DFT results

When p-type conduction in TlCuZrS$_3$ (#63) is calculated with r2SCAN+SOC (remark: The undoped crystal's own electrons and holes change the coefficient by 10 μV/K or more up to 10¹⁹ per cm³ at 900 K, and the second set's often at heavier doping and lower temperature too. Those values hang on the gap, and on giving electrons and holes the same relaxation time. r2SCAN usually makes a gap too narrow), the thermoelectric power at 600 K and a carrier density of 1e+18 cm⁻³ is 609 μV K⁻¹, the thermoelectric power at 600 K and a carrier density of 1e+19 cm⁻³ is 412 μV K⁻¹, the thermoelectric power at 600 K and a carrier density of 1e+20 cm⁻³ is 217 μV K⁻¹ and the thermoelectric power at 600 K and a carrier density of 1e+21 cm⁻³ is 75 μV K⁻¹.